Calculated properties

According to r²SCAN+rVV10 shifted to the HSE06 gap, trigonal NaSrScCl6 (space group P-31c) has a refractive index at 589 nm (E ⊥ c) of 1.74 and a refractive index nc at 589 nm of 1.72.

According to r²SCAN shifted to the HSE06 gap, La2Ta3O8S2 (space group Pnnm) has a refractive index n along [100] at λ = 589 nm of 2.34, a refractive index for 589 nm light polarised parallel to the b-axis of 2.43 and a refractive index nc at 589 nm of 2.79.

At the r²SCAN shifted to the HSE06 gap level, orthorhombic YPdScSe3 (space group Cmcm) shows a refractive index n along [100] at λ = 589 nm of 4.01, a refractive index for 589 nm light polarised parallel to the b-axis of 4.41 and a refractive index nc at 589 nm of 4.67.

According to r²SCAN+rVV10 shifted to the HSE06 gap, monoclinic CsNbOCl4 (space group C2) has a refractive index for 589 nm light polarised parallel to the b-axis of 1.91, an index of refraction at 589 nm for light polarized 43° from the c-axis of 2.02 and a real part of the refractive index at 589 nm with the electric field 21° off the a axis of 2.06.

At the r²SCAN+rVV10 shifted to the HSE06 gap level, tetragonal CsLiHgTe2 (space group I-4m2) shows a refractive index at 589 nm (E ⊥ c) of 3.07 and a refractive index nc at 589 nm of 2.92.

According to r²SCAN shifted to the HSE06 gap, trigonal RbNaPtF6 (space group P312) has a refractive index at 589 nm (E ⊥ c) of 1.49 and a refractive index nc at 589 nm of 1.48.

According to r²SCAN shifted to the HSE06 gap+SOC, BiAsO4 (space group Pmn21) has a refractive index n along [100] at λ = 589 nm of 2.18, a refractive index for 589 nm light polarised parallel to the b-axis of 2.17 and a refractive index nc at 589 nm of 2.18. In the lab, BiAsO4 (tetrarooseveltite, scheelite type, I41/a) shows a refractive index of 2.2 (at 589 nm, mean index).

According to r²SCAN shifted to the HSE06 gap, orthorhombic LiBaBiS3 (space group Pnma) has a refractive index n along [100] at λ = 589 nm of 3.35, a refractive index for 589 nm light polarised parallel to the b-axis of 3.06 and a refractive index nc at 589 nm of 2.85.

According to r²SCAN+rVV10 shifted to the HSE06 gap, orthorhombic BiAlSe3 (space group Ama2) has a refractive index n along [100] at λ = 589 nm of 3.32, a refractive index for 589 nm light polarised parallel to the b-axis of 3.26 and a refractive index nc at 589 nm of 3.30.